First-principles data

Q: What does r2SCAN give for monoclinic Na2PtS3 [C2/m]?
A: The atomization energy per atom with SOC is 3.57 eV per atom.

Q: What does r2SCAN give for rhombohedral MgSc2HfO6 [R3]?
A: The atomization energy per atom with SOC is 6.89 eV per atom.

Task: estimate the r2SCAN result for K2OsNCl5 [Pnma].
Answer: atomization energy per atom with SOC 3.52 eV per atom

Q: What does r²SCAN+rVV10 give for C14H18Cl2N2Pt [P21/c]?
A: The atomization energy per atom with SOC is 4.70 eV per atom.

Q: What does r2SCAN give for trigonal YIr2O6 [P-31m]?
A: The atomization energy per atom with SOC is 5.46 eV per atom.

Task: estimate the r2SCAN result for rhombohedral PtSc7Cl12 [R-3].
Answer: atomization energy per atom with SOC 4.56 eV per atom

Task: estimate the r²SCAN+rVV10 result for triclinic C12H14Cl4N4O2Pt [P-1].
Answer: atomization energy per atom with SOC 4.67 eV per atom

Task: estimate the r²SCAN+rVV10 result for (NH4)2Pt(C2O4)2·2H2O [P21/c].
Answer: atomization energy per atom with SOC 4.43 eV per atom

Task: estimate the r2SCAN result for double perovskite Ca3WO6.
Answer: atomization energy per atom with SOC 6.14 eV per atom

Q: What does r2SCAN give for tetragonal K2PtCl4F2 [I4/mmm]?
A: The atomization energy per atom with SOC is 3.26 eV per atom.

Q: What does r2SCAN give for orthorhombic K3TaO4 [Fmm2]?
A: The atomization energy per atom with SOC is 5.10 eV per atom.

Task: estimate the r2SCAN result for orthorhombic Na3Ca2TaO6 [Fddd].
Answer: atomization energy per atom with SOC 5.43 eV per atom